{"compound": "LaRu4Sb12", "space_group": "Im-3", "method": "PET-OMAD-S (machine-learned potential)", "volume of the unit cell [Å³]": 794.5, "number of atoms in the cell": 34}
{"compound": "tetragonal Ru3Si2Ta", "space_group": "P4/mmm, no. 123", "method": "PET-OMat-S (machine-learned potential)", "volume of the unit cell [Å³]": 82.19, "number of formula units Z": 1, "volume per atom [Å³]": 13.70}